Calculated properties

With r²SCAN, we obtain for EuAuIn [Pnma] a colour parameter L* of 79, an a* coordinate in CIELAB color space of -1, a CIELAB yellow-blue coordinate b* of 3 and a metric chroma C*_ab of 3.